Computed values

With r²SCAN+U, we obtain for NaFeP2O7 [P21/c, #14] a shear modulus of elasticity of 48.2 GPa, a Young modulus of 120 GPa, a Poisson's ratio of 0.25, a theoretical density of 3.25 g/cc, a bulk modulus under hydrostatic loading of 78.0 GPa and an elastic anisotropy index Aᵁ of 0.49.

Calculations on Sr2CoAsN [P4/mmm, #123] with r2SCAN meta-GGA yield a (ρλ)_max (worst transport axis) of 28.1 ×10⁻¹⁶ Ω m².

With r2SCAN meta-GGA, we obtain for TlSe-type InGaSe2 [I4/mcm] (remark: without LO-TO splitting) a highest phonon wavenumber at q = 0 (without LO–TO splitting) of 277 cm^-1.

Calculations on Rb3Ag2CoCl9 [P-3m1, #164] with HSE06 hybrid DFT yield a magnitude of the largest Co magnetic moment within atomic spheres of 2.59 μB.

With QSGW with the vertex, we obtain for Mg3TeSe2 [P-3m1, #164] a bandgap E_g (QSGW + vertex) of 1.89 eV and a minimum direct band gap from QSGW with vertex corrections of 2.79 eV.

With DFT (PBEsol), we obtain for YAlN2 [I-42d] an atomic volume of 12.5 A^3/atom.

With r2SCAN meta-GGA, we obtain for Zr3NiC [Cmcm, #63] a formation energy per atom of -0.60 eV per atom.

With r2SCAN meta-GGA, we obtain for YNi3Si2 [P63/mmc, #194] an abs. cross section per particle volume (small sphere in water, 400–700 nm) of 24 μm²/μm³ and an abs. cross section per particle volume (small sphere in water, 700–1350 nm) of 5.6 μm²/μm³.

Calculations on Na4Pu3SbS8 [R-3m] with r2SCAN meta-GGA yield a number of 3p electrons per sulfur atom in filled states of 4.7 and a centroid of the occupied S 3p PDOS (E_VBM = 0) of -2.93 eV.

Calculations on K5ScO4 [Pmmn, #59] with r2SCAN meta-GGA yield a root-mean-square displacement of K along one axis at 298 K of 0.142 Å, a root-mean-square displacement of Sc along one axis at 298 K of 0.105 Å and a root-mean-square displacement of O along one axis at 298 K of 0.130 Å.

Calculations on Pb2EuAl3O8 [Pn-3m] with r2SCAN meta-GGA yield a local magnetic moment on Eu of 5.99 μB.

Calculations on SrCo2Si2 [Fddd] with r2SCAN meta-GGA yield a net magnetic moment μ of 0.00 μ_B/atom.

With r2SCAN meta-GGA, we obtain for Mg2MnWN4 [I4/mmm] a theoretical density of 7.22 g/cc, a ΔE vs. competing phases of 200 meV/atom, a cohesive energy of 4.99 eV per atom and a density of states at the Fermi level of 0.13 per eV per atom.

Calculations on Ag2MnInS4 [I-4] (at 300 K) with r2SCAN meta-GGA yield a cubic anharmonicity of the forces at classical thermal amplitudes as a percentage of the harmonic term of 26, a percentage contribution of four-phonon processes to the scattering of heat-carrying phonons of 34 and a wave-like tunneling share of κ_L in percent of 5.

With r2SCAN meta-GGA, we obtain for BaTa2O6 [C2/m] (at 300 K) a v_median of heat carriers along the axis of largest κ of 2.1 km s⁻¹ and a median τ_ph (heat carriers, highest-κ direction) of 4.6 ps.

Calculations on Rh6PdCu [C2/m, #12] with r2SCAN meta-GGA yield a theoretical density of 11.99 g/cc, a mean nearest-neighbour distance of 2.644 Å, an a-axis lattice constant of 8.476 Å, a cell length b of 3.794 Å, a c-axis length of 7.577 Å and a conventional unit-cell parameter β of 116.5 degrees.

With DFT (PBEsol), we obtain for MgHg2S3 [Cc, #9] (under uniaxial strain of -1.2% in the [010] direction) an E(ε) − E(0) of 0.537 meV/atom and a uniaxial tensile stress (negative in compression) of -0.568 GPa.

With DFT (PBEsol), we obtain for Fe4Sb4Se3S [P1] (at 20 GPa) a calculated minimum vertical band gap of 0.809 eV.

With r2SCAN meta-GGA, we obtain for the LaScRh2Ga2 (10-10) surface [P-3m1, #164] (terminated by half a layer of LaSc over RhGa) a surface energy σ of 1.65 J m-2.

With r²SCAN+rVV10, we obtain for Rb2Sc2SnS6 [C2/m, #12] a minimum Sn–S interatomic distance of 2.57 Å, a minimum Sc–S interatomic distance of 2.60 Å and a minimum Rb–S interatomic distance of 3.28 Å.

Calculations on Ni3N [P6322] with PBEsol+DMFT yield a maximum PM-phase persistent d-shell moment of 0.095 μB and a max. d-shell μ_inst of 1.072 μB.

With r²SCAN+rVV10 with HSE06 band edges, we obtain for the Sr3Ti2O7(001)/HgI2(001) heterojunction a ΔE_v (film relative to the substrate) of 0.252 eV and a ΔE_c (film relative to the substrate) of 1.93 eV.

Calculations on Li5Cu(PO4)2 [Pm] with r2SCAN meta-GGA yield a maximum directional lattice thermal conductivity at room temperature from the Boltzmann transport equation with r2SCAN of 3.70 W/(m K).

Calculations on La2NiRh4P3 [P-4m2, #115] with r2SCAN meta-GGA yield a spontaneous magnetization of 0.049 T and a degree of spin polarisation at the Fermi energy of -35 %.

With r2SCAN meta-GGA, we obtain for the fergusonite yttrium orthoniobate (11-1) surface [C2/c, #15] (terminated by O over Y, from the bulk band edges) a CBM depth below vacuum of 1.79 eV.

With r2SCAN meta-GGA, we obtain for CaFeGe [P4/nmm, #129] a N(E_F) of 0.017 per eV per atom.

With r²SCAN+U, we obtain for AgCoPdO4 [Imma] (at 300 K) a κ_lat (a axis) of 9.5 W/(m K), a lattice thermal conductivity κ_l in the b direction of 11 W/(m K) and a lattice thermal conductivity κ_l in the c direction of 8.2 W/(m K).

With r2SCAN meta-GGA, we obtain for Sc4Rh7P6 [Im-3m] an unscreened plasma frequency of 2.89 eV, a root-mean-square Fermi velocity of 3.49 ×10⁵ m/s and a ρ·λ of 21.1 ×10⁻¹⁶ Ω m².

With r2SCAN meta-GGA, we obtain for Ca2Pd4CuSb3 [P-4m2, #115] a Ca-site V_zz of 0.39 ×10²¹ V/m², a Ca-site field-gradient asymmetry parameter of 0.17, a magnitude of C_Q(Ca) of 0.387 MHz, a highest nuclear quadrupole resonance frequency of calcium of 0.083 MHz, a Cu-site V_zz of 2.33 ×10²¹ V/m² and a Cu-site field-gradient asymmetry parameter of 0.00.

Calculations on amorphous 64.9SnO2–28.7SiO2–6.4In2O3 (mol%) with r²SCAN with HSE06's shift (remark: a learned potential made the glass) yield a refractive index at 633 nm of 1.910.

Calculations on Mn2CoPt5 [Pbam, #55] with r2SCAN meta-GGA yield a formation energy per atom of -0.47 eV per atom.

With r²SCAN and HSE06, we obtain for Ba2VS3F2 [Pnma] a wavenumber of the most intense infrared band of 248 cm^-1, a highest infrared intensity among the vibrational modes of 666 km/mol, a total infrared absorption intensity of 2495 km/mol and a highest polar LO phonon frequency of 527 cm^-1.